Task: estimate the r2SCAN + SOC result for Ba2Zn2(PO4)2(TeO3) in P2_1/c.
Answer: valence spin splitting 0.00 meV, valence spin splitting coefficient α 0.00 eV Å, conduction spin splitting 0.00 meV and conduction spin splitting coefficient α 0.00 eV Å

Q: What does r2SCAN + SOC give for InPaGe2O8 in I-4m2?
A: The valence spin splitting is 0.00 meV and the conduction spin splitting is 71 meV.

Task: estimate the r2SCAN + SOC result for C11H17NO5 in P2_1.
Answer: valence spin splitting 0.00 meV and conduction spin splitting 0.00 meV

Task: estimate the r2SCAN + SOC result for C6H16CaN14O10 in P-1.
Answer: valence spin splitting 0.00 meV, valence spin splitting coefficient α 0.00 eV Å, conduction spin splitting 0.00 meV and conduction spin splitting coefficient α 0.00 eV Å

Task: estimate the r2SCAN + SOC result for Cs3LiMg2Cl8 in P-3m1.
Answer: valence spin splitting 0.00 meV, valence spin splitting coefficient α 0.00 eV Å, conduction spin splitting 0.00 meV and conduction spin splitting coefficient α 0.00 eV Å

Task: estimate the r2SCAN + SOC result for Na5P3O10·6H2O in P-1.
Answer: valence spin splitting 0.00 meV, valence spin splitting coefficient α 0.00 eV Å, conduction spin splitting 0.00 meV and conduction spin splitting coefficient α 0.00 eV Å

Q: What does r2SCAN + SOC give for ThSnI6 in P-31c?
A: The valence spin splitting is 0.00 meV, the valence spin splitting coefficient α is 0.00 eV Å, the conduction spin splitting is 0.00 meV and the conduction spin splitting coefficient α is 0.00 eV Å.

Task: estimate the r2SCAN + SOC result for scheelite-type potassium pertechnetate in I4_1/a.
Answer: valence spin splitting 0.00 meV, valence spin splitting coefficient α 0.00 eV Å, conduction spin splitting 0.00 meV and conduction spin splitting coefficient α 0.00 eV Å

Q: What does r2SCAN + SOC give for Li8N2Po in I4_1md?
A: The valence spin splitting is 0.00 meV, the conduction spin splitting is 2 meV and the conduction spin splitting coefficient α is 0.14 eV Å.

Task: estimate the r2SCAN + SOC result for Li2PaSbO6 in R-3.
Answer: valence spin splitting 0.00 meV, valence spin splitting coefficient α 0.00 eV Å, conduction spin splitting 0.00 meV and conduction spin splitting coefficient α 0.00 eV Å

Task: estimate the r2SCAN + SOC result for LaIn3S6 in P21/m.
Answer: valence spin splitting 0.00 meV, valence spin splitting coefficient α 0.00 eV Å, conduction spin splitting 0.00 meV and conduction spin splitting coefficient α 0.00 eV Å

Q: What does r2SCAN + SOC give for Cs2Pb2Cl5F in Amm2?
A: The valence spin splitting is 9 meV, the valence spin splitting coefficient α is 0.39 eV Å, the conduction spin splitting is 37 meV and the conduction spin splitting coefficient α is 0.49 eV Å.

Q: What does r2SCAN + SOC give for K3PtHS2O6Cl2 in Cmc21?
A: The valence spin splitting is 14 meV, the conduction spin splitting is 0.00 meV and the conduction spin splitting coefficient α is 0.10 eV Å.

Q: What does r2SCAN + SOC give for Rb2ZnSnF6 in Fm-3m?
A: The valence spin splitting is 0.00 meV, the valence spin splitting coefficient α is 0.00 eV Å, the conduction spin splitting is 0.00 meV and the conduction spin splitting coefficient α is 0.00 eV Å.

Q: What does r2SCAN + SOC give for C13H14N2O3S in P-1?
A: The valence spin splitting is 0.00 meV, the valence spin splitting coefficient α is 0.00 eV Å, the conduction spin splitting is 0.00 meV and the conduction spin splitting coefficient α is 0.00 eV Å.

Q: What does r2SCAN + SOC give for TlIn2PaCl8 in P2/m?
A: The valence spin splitting is 0.00 meV, the valence spin splitting coefficient α is 0.00 eV Å, the conduction spin splitting is 0.00 meV and the conduction spin splitting coefficient α is 0.00 eV Å.